DFT results

MgCd2Cl6 [C2/m] / rVV10 / calculated Eg (direct) 3.469 eV
KAgH2 [C2/m] / HSE06 / calculated Eg (direct) 2.911 eV
SnHfSiGeO7 [P1], -1.2% uniaxial strain along [001] / PBEsol / calculated Eg (direct) 3.010 eV
KLiCdSe2 [P3m1], using the KLiCdS2 cell parameters / r2SCAN / calculated Eg (direct) 1.927 eV
KCN5O2 [Cc] / HSE06 / calculated Eg (direct) 4.330 eV
MgZn4S4Se [R3m] / TASK / calculated Eg (direct) 3.505 eV
BeZnTe2 [P3m1], -1.5% (0001) biaxial strain / HSE06 / calculated Eg (direct) 2.817 eV
Ga3B2As4Sb [R3m] / r2SCAN / calculated Eg (direct) 0.190 eV
Ga2AlN2P [Imm2], +1.5% biaxial strain parallel to (100), zero out-of-plane strain / B1WC / calculated Eg (direct) 0.998 eV
InGa3Te2Se2 [R3m], +1% (0001) biaxial strain / PBEsol+D3(BJ) (remark: doubtful: the gap is so narrow that the bands may be crossed or inverted) / calculated Eg (direct) 0.039 eV
MgCdZn2S4 [I-42m], +2.25% biaxial strain parallel to (001), zero out-of-plane strain / HSE06 / calculated Eg (direct) 2.996 eV / hole effective mass (harmonic mean over directions) 0.478 m0 / energy difference ΔE with respect to the unstrained lattice 8.804 meV/atom / half-trace of the in-plane stress tensor (compression negative) 2.901 GPa
SrO2 [Cmcm], +2% biaxial strain in the (001) plane / DD-RSH-CAM / calculated Eg (direct) 7.496 eV
ZnMoN2 [P63/mmc], +0.5% biaxial strain in the (0001) plane / GLLB-SC / calculated Eg (direct) 1.698 eV
Na4BaAs2 [R-3m], +1% (10-10) biaxial strain / PBEsol / calculated Eg (direct) 0.512 eV
ordered In0.25Al0.75S [P63mc], +3% (0001) biaxial strain / N12-SX / calculated Eg (direct) 2.801 eV
Ca2AgO6I [R3] / evGW0@r2SCAN / calculated Eg (direct) 3.914 eV